Simulation summary

[PBEsol+DMFT] ScCoH3 (space group Cmcm, no. 63), (100) facet, 6.9 Å film: largest lasting moment of a d shell in the paramagnet = 0.378 μB, largest instantaneous moment of a d shell = 1.422 μB
[r2SCAN meta-GGA] Ba2TiOF6 (space group Cc, no. 9) (remark: signs depend on the cell's orientation): piezoelectric strain coefficient (d11) = 1.9 pC/N, piezoelectric strain coefficient (d12) = 1.3 pC/N, piezoelectric strain coefficient (d13) = -4.5 pC/N, piezoelectric strain coefficient (d15) = 7.6 pC/N, piezoelectric strain coefficient (d24) = -2.1 pC/N, piezoelectric strain coefficient (d26) = 0.7 pC/N
[DFT (PBEsol)] LaAlSe2 (space group Cm): mean distance from the Al site to its 3 nearest neighbours = 2.556 Å
[r2SCAN meta-GGA] HfZr3Si4 (space group Pm, no. 6): bulk modulus = 152 GPa
[r2SCAN meta-GGA] Pd5AgS (space group P4/mmm, no. 123): volume = 15.5 Å³/atom
[r2SCAN meta-GGA] Bi2CuTiO6 (space group P21/c, no. 14): log moment slope with log volume = 0.19, hydrostatic bulk modulus = 110 GPa
[HSE12s] KLiCu2Br4 (space group I222, no. 23), (001) facet, 12.5 Å film: surface ionization energy = 6.61 eV
[r2SCAN meta-GGA] Ag5GaSn (space group C2/c, no. 15): states at the Fermi level per eV per atom of its element (Ag 4d) = 0.052, states at the Fermi level per eV per atom of its element (Ga 4s) = 0.10, states at the Fermi level per eV per atom of its element (Ga 4p) = 0.46, states at the Fermi level per eV per atom of its element (Sn 5s) = 0.066, states at the Fermi level per eV per atom of its element (Sn 5p) = 0.56
[r2SCAN+SOC] WRh4Al3 (space group P4/mmm, no. 123): volume = 13.5 Å³/atom
[r2SCAN meta-GGA] SrRhAl5 (space group P4/mmm, no. 123): field gradient Vzz (Sr) = 0.85 ×10²¹ V/m², field gradient's asymmetry (Sr) = 0.00, quadrupole coupling size (Sr) = 6.28 MHz, highest NQR line (Sr) = 1.05 MHz, field gradient Vzz (Rh) = -1.58 ×10²¹ V/m², field gradient's asymmetry (Rh) = 0.00
[r2SCAN meta-GGA] Bi2CuIrO8 (space group Cmmm, no. 65): formation energy = -0.85 eV/atom
[r2SCAN with HSE06 band edges] Zn2Si2AsP3 (space group C2), O on P's site, site 4c at 0.25 0.76 0.27: emission width at 300 K (hole capture at charge -1) = 0.45 eV